* TiVO4 [No. 31]: r²SCAN+U S_vib(50 K) 3.0 J/(mol K), S_vib(100 K) 17.4 J/(mol K), S_vib(200 K) 57.6 J/(mol K), S_vib(298 K) 96.0 J/(mol K), S_vib(600 K) 183.6 J/(mol K), S_vib(1000 K) 255.6 J/(mol K)
* Sr2AgAu3In4 [No. 115]: r2SCAN ΔE_hull 26 meV/atom, cohesive energy (E_coh) 3.19 eV atom⁻¹, density of states at the Fermi level 0.44 per eV per atom, bare Sommerfeld coefficient 10.4 mJ/(mol K²), crystallographic density D_x 8.87 g/cm^3, formation energy with SOC -0.568 eV atom⁻¹
* hcp Co [P63/mmc], -2.4% uniaxial strain along [1-100]: PBEsol+DMFT electronic specific heat coefficient 12.15 mJ/(mol K²); vs experimental value: unstrained Co (P63/mmc): Sommerfeld coefficient = 4.73 mJ/(mol K²) (low-temperature specific heat)
* Ag2TeS3 [Cc]: r2SCAN S_vib(50 K) 54.0 J/(mol K), S_vib(100 K) 111.0 J/(mol K), S_vib(200 K) 192.6 J/(mol K), S_vib(298 K) 247.2 J/(mol K), S_vib(600 K) 348.6 J/(mol K), S_vib(1000 K) 424.2 J/(mol K)
* Mg2MnN2 [No. 12]: r2SCAN S_vib(50 K) 3.0 J/(mol K), S_vib(100 K) 15.5 J/(mol K), S_vib(200 K) 51.0 J/(mol K), S_vib(298 K) 85.0 J/(mol K), S_vib(600 K) 159.5 J/(mol K), S_vib(1000 K) 220.5 J/(mol K)
* MoB2 [No. 166], spin-orbit: if heavy: r²SCAN with the coupling to phonons linear specific heat coefficient γ_el (r2SCAN, incl. any SOC correction) 3.38 mJ/(mol K²); vs experimental value: MoB2 (phase not stated): Sommerfeld coefficient = 3.39 mJ/(mol K²)
* Hf2GeP [No. 194]: r2SCAN ΔE_hull 22 meV/atom, cohesive energy (E_coh) 6.04 eV atom⁻¹, density of states at the Fermi level 0.54 per eV per atom, bare Sommerfeld coefficient 5.12 mJ/(mol K²), crystallographic density D_x 10.03 g/cm^3, formation energy with SOC -1.042 eV atom⁻¹
* AgFe(SeO4)2 [No. 12]: r²SCAN+U S_vib(50 K) 34 J/(mol K), S_vib(100 K) 90 J/(mol K), S_vib(200 K) 192 J/(mol K), S_vib(298 K) 274 J/(mol K), S_vib(600 K) 449 J/(mol K), S_vib(1000 K) 593 J/(mol K)